According to an independent-particle absorption spectrum (r2SCAN, shifted to HSE06's gap), Sr3Si2As4 (space group C2/c) (gap: HSE06, wavelength: 589, thickness: 500) has a calculated optical absorption edge minus bandgap of 0.37 eV, a refractive index at a wavelength of 589 nm of 3.58 and a refractive-index anisotropy at 589 nm of 0.388.
According to r2SCAN+U, Fe5O6 (space group P2_1/c) has a calculated optical absorption edge minus bandgap of 0.01 eV, a refractive-index anisotropy at 589 nm of 0.731 and a refractive index at a wavelength of 589 nm of 2.37.
According to an independent-particle absorption spectrum (r2SCAN+rVV10, shifted to HSE06's gap), Mg2TeS (space group R3m) has a calculated optical absorption edge minus bandgap of 1.07 eV, a refractive-index anisotropy at 589 nm of 0.011 and a refractive index at a wavelength of 589 nm of 2.27.